Simulation summary

Y₃Si₆N₁₁ [P4bm]; GFN1-xTB (tight binding); volume of the unit cell (40 atoms) 516.5 Å³; volume per atom 12.91 Å³
K₂Mn₃F₁₂ [C222]; r²SCAN+U; cell volume V (Z = 2) 501.2 Å³